First-principles data

According to Boltzmann equation in r2SCAN, Li2Si13C13 (R3m) (temperature: 300) has a direction-averaged lattice contribution to the thermal conductivity at 300 K from Boltzmann transport theory at the r2SCAN level of 82.66 W/m·K, a mean relative spectral width of the phonon modes at 300 K from Boltzmann transport theory at the r²SCAN level of 0.24 % and a wave-like tunneling fraction of the lattice thermal conductivity at 300 K from the Boltzmann transport equation with r2SCAN of 0.84 %.
At the Boltzmann equation in r2SCAN level, KSnSb (P6₃mc, No. 186) (temperature: 300) shows a direction-averaged lattice contribution to the thermal conductivity at 300 K from Boltzmann transport theory at the r2SCAN level of 1.62 W/m·K, a κ_lat along the lowest-conductivity axis (T = 300 K, BTE, r²SCAN) of 0.89 W/m·K, a highest-to-lowest directional ratio of lattice thermal conductivity κl at 300 K obtained by solving the BTE with r2SCAN force constants of 2.22, a mean relative spectral width of the phonon modes at 300 K from Boltzmann transport theory at the r²SCAN level of 3.02 % and a wave-like tunneling fraction of the lattice thermal conductivity at 300 K from the Boltzmann transport equation with r2SCAN of 4.65 %.
At the Boltzmann equation in r2SCAN level, Cd₄ZnTe₅ (I4̄, No. 82) (temperature: 300) shows a direction-averaged lattice contribution to the thermal conductivity at 300 K from Boltzmann transport theory at the r2SCAN level of 4.51 W/m·K, a κ_lat along the lowest-conductivity axis (T = 300 K, BTE, r²SCAN) of 4.24 W/m·K, a highest-to-lowest directional ratio of lattice thermal conductivity κl at 300 K obtained by solving the BTE with r2SCAN force constants of 1.10 and a mean phonon Γ/ω (r2SCAN, 300 K) of 2.0 %.
At the Boltzmann equation in r2SCAN level, Sr3Mg3Mn2Pt4O18 (C2/m) (temperature: 300) (remark: without scattering by spins) shows a direction-averaged lattice contribution to the thermal conductivity at 300 K from Boltzmann transport theory at the r2SCAN level of 8.91 W/m·K, a r2SCAN phonon thermal conductivity κph in the direction of poorest heat conduction at 300 K of 2.59 W/m·K and a κL,max/κL,min (r2SCAN, 300 K) of 4.7.
At the Boltzmann equation in r2SCAN level, rutile hafnia (P4₂/mnm, No. 136) (temperature: 300, grain: 20) shows a direction-averaged lattice contribution to the thermal conductivity at 300 K from Boltzmann transport theory at the r2SCAN level of 26.37 W/m·K, a κ_lat along the lowest-conductivity axis (T = 300 K, BTE, r²SCAN) of 22.34 W/m·K, a highest-to-lowest directional ratio of lattice thermal conductivity κl at 300 K obtained by solving the BTE with r2SCAN force constants of 1.54, a mean relative spectral width of the phonon modes at 300 K from Boltzmann transport theory at the r²SCAN level of 1.42 %, a wave-like tunneling fraction of the lattice thermal conductivity at 300 K from the Boltzmann transport equation with r2SCAN of 0.80 % and a r²SCAN κl,avg at T = 300 K and grain size d = 20 nm of 8.9 W/m·K. When HfO2 (phase not stated) is measured, the thermal conductivity is 1.1 W/(m K) (298 K).